Calculated properties

Cd4SSe2Te (P-4m2), at 6 GPa by PBEsol (remark: without LO-TO splitting) → highest zone-center phonon frequency 302 cm⁻¹
K2HgSnSe4 (No. 121) by r²SCAN+rVV10 (remark: without LO-TO splitting) → highest zone-center phonon frequency 240 cm⁻¹
C2H16N2Na4O16P4Zn (No. 2) by r²SCAN+rVV10 shifted to the HSE06 gap → refractive index at 589 nm (at 38° from a) 1.59, refractive index at 589 nm (nearly perpendicular to the ac plane) 1.60, refractive index at 589 nm (at 34° from c) 1.61
Sr2TeBr2 (No. 166), +0.75% uniaxial strain along [0001] by rVV10 → lowest optical phonon at the zone centre (negative if imaginary) 54.35 cm⁻¹